r²SCAN gives tetragonal MgTi4Co5 [P4/mmm, no. 123] a shear modulus of 86.2 GPa, a Young's modulus of 212 GPa, a Poisson ratio of 0.23, a density of 6.30 g/cm³, a hydrostatic bulk modulus of 129 GPa and a universal anisotropy index of 0.03.